Simulation summary

1. Sr2As2O2S3 (C2/m): DFT-r2SCAN volume of the unit cell (18 atoms) 366.8 Å³
2. CaZrN₂ (I4̄2d, no. 122): PET-MAD-S 1.6 (machine-learned potential) volume of the unit cell 267.0 Å³, number of formula units Z 4